First-principles data

face-centered cubic Pt(111)/SiO2(001) (I-42d) interface, coincidence cell 4; r²SCAN+rVV10; minimum atom–atom distance between film and substrate 2.01 Å
P-6m2 WC(10-10) on P-4m2 InGaSb2(001) [zincblende (100)]; r²SCAN+rVV10; minimum atom–atom distance between film and substrate 2.13 Å; interface dipole barrier 1.10 eV
α-Al(100)/tetragonal ZnP2(001) interface; r²SCAN+rVV10; minimum atom–atom distance between film and substrate 2.46 Å; interface dipole barrier 0.249 eV
P4/mmm MnPt(001) on I-42d ZnSiAs2(100); r²SCAN+rVV10; minimum atom–atom distance between film and substrate 2.39 Å; interface dipole barrier 0.14 eV
cubic TiN(100)/monoclinic YTaO4(010) interface; r²SCAN+rVV10; minimum atom–atom distance between film and substrate 2.19 Å; interface dipole barrier -0.575 eV
cubic LaSn3(110)/tetragonal InGaP2(100) [zincblende (110)] interface; r²SCAN+rVV10; minimum atom–atom distance between film and substrate 2.56 Å; interface dipole barrier -0.58 eV
I41md NbP(001) on F-43m BN(110); r²SCAN+rVV10; minimum atom–atom distance between film and substrate 2.14 Å
hexagonal Co(0001)/orthorhombic AlTaO4(010) interface; r²SCAN+rVV10; minimum atom–atom distance between film and substrate 2.03 Å; interface dipole barrier 1.02 eV
CaCu5-type ThIr5(0001)/orthorhombic GeSe(100) interface; r²SCAN+rVV10; minimum atom–atom distance between film and substrate 2.36 Å; interface dipole barrier 1.24 eV
TaN(11-20) (P-62m)/orthorhombic Cu2GeTe3(010) interface; r²SCAN+rVV10; minimum atom–atom distance between film and substrate 1.97 Å
tetragonal TiAl3(101)/cubic CdTe(110) interface; r²SCAN+rVV10; minimum atom–atom distance between film and substrate 2.57 Å; interface dipole barrier 0.29 eV
Fm-3m ThSe(100) on C2/m Y2Si2O7(110); r²SCAN+rVV10; minimum atom–atom distance between film and substrate 2.44 Å; interface dipole barrier 0.10 eV
hexagonal PtSn(10-11)/monoclinic LaNbO4(22-1) interface; r²SCAN+rVV10; minimum atom–atom distance between film and substrate 2.18 Å; interface dipole barrier 0.75 eV
rhombohedral CaCN2(01-12)/cuprite Cu2O(110) interface; r²SCAN+rVV10; minimum atom–atom distance between film and substrate 1.88 Å
I4/mmm MoSi2(001) on R-3c GaF3(01-12); r²SCAN+rVV10; minimum atom–atom distance between film and substrate 1.71 Å; interface dipole barrier -2.36 eV
hexagonal Pt2B(0001)/β-Mg2Si(111) interface; r²SCAN+rVV10; minimum atom–atom distance between film and substrate 2.49 Å; interface dipole barrier 2.48 eV